DFT results

Hf2Mn in Fd-3m, no. 227
functional: r2SCAN
volume of the conventional unit cell (96 atoms): 1830 Å³

Sc3Br2ClI6 in Cm, no. 8
functional: LDA
unit cell volume: 880.9 Å³
number of atoms in the cell: 24
volume per atom: 36.70 Å³

ThSi2 in I41/amd
functional: r2SCAN
unit cell volume (12 atoms): 246.4 Å³

CoV3O9 in C2/c, no. 15
functional: r2SCAN
unit cell volume (52 atoms): 731.6 Å³

TaNbTi2C2 in P3m1
functional: MACE-MPA-0 (machine-learned potential)
conventional cell volume: 81.10 Å³
number of formula units Z: 1

Rb3TlSn4 in Ama2
functional: PBE
unit cell volume: 1443 Å³
number of formula units Z: 4

CaRhTeO6 in P312
functional: r2SCAN
unit-cell volume: 116.6 Å³
number of formula units Z: 1

K2TcO3F3 in P3m1, no. 156
functional: r2SCAN+rVV10
cell volume (Z = 1): 128.1 Å³